We ran r2SCAN on one-dimensional long-period superstructure PdCu3 in P4/mmm and found that its magnetic moment per formula unit is 0.00 μB. We ran r2SCAN+rVV10 on Ag3(BF4)Te in P213 and found that its total spin moment per formula unit is 0.00 μB. We ran PBE+D3(BJ) on trigonal VReS2Se2 in P3m1 and found that its total spin moment is 0.25 μB per formula unit. We ran r2SCAN+U on Ba2FePtO6 in R-3m and found that its magnetic moment is 1.0 μB/formula unit. When CaMo2O4 in I41/amd is calculated with PBEsol, the net magnetic moment is 0.00 μB per formula unit. When rhombohedral lead metagermanate (PbGeO3) in R-3 is calculated with r2SCAN, the magnetic moment per formula unit is 0.00 μB. When rhombohedral Ag6SeF12 in R-3 is calculated with r2SCAN, the net moment per formula unit is 2.00 μB. We ran r2SCAN on cubic lithium nickel silicide (Li2NiSi) in F-43m and found that its total spin moment is 0.00 μB/formula unit.